{"formula": "Nb1 O2", "sg": "I4_1/a, #88", "xc": "GGA-PBE", "unit cell volume (Z = 16) [Å³]": 570.1, "volume per atom [Å³]": 11.88}
{"formula": "Bi2Sn3Sb6", "sg": "R3m", "xc": "PET-MAD-S 1.6 (machine-learned potential)", "unit cell volume (hexagonal axes) [Å³]": 1031, "number of formula units Z": 3}
{"formula": "Al1 As4 Ga4 Sb1", "sg": "R3m, #160", "xc": "GGA-PBEsol", "unit cell volume (hexagonal axes) [Å³]": 717.3, "number of formula units Z": 3, "volume per atom [Å³]": 23.91}
{"formula": "ordered Bi2Se0.75Te0.25", "sg": "P3m1, #156", "xc": "PBE+D3(BJ)", "unit cell volume (12 atoms) [Å³]": 371.6}